Calculated properties

Compound & Space group & Functional & Remark & net magnetic moment [μB per formula unit] \\
\hline
MgGa2Te4 & P-42m & r2SCAN+rVV10 & - & 0.00 \\
Fe2CrO4 & Imma & PBE+U & - & 4.00 \\
K2Li3MnO4 & P42/nnm & r2SCAN+U & - & 0.00 \\
CaHgSn2P2 & P-3m1 & r2SCAN+rVV10 & - & 0.00 \\
Cs2CrF4 & I4/mmm & r2SCAN+rVV10 & not the ground state & 0.00 \\
W3Fe2SiC3 & Amm2 & r2SCAN meta-GGA & - & 0.00 \\
CuBe2Cl6 & C2/c & r2SCAN+rVV10 & - & 0.00 \\
MgIn2Se4 & P-1 & r2SCAN+rVV10 & - & 0.00 \\
ReP2O7 & P21 & r2SCAN meta-GGA & - & 0.00 \\
chalcopyrite ZnGeP2 & I-42d & HSE06 hybrid DFT & - & 0.00 \\
BiCrTeO6 & P-31c & DFT (PBE) & - & 0.00 \\
La3TiO & Pm-3m & DFT (PBEsol) & - & 0.00 \\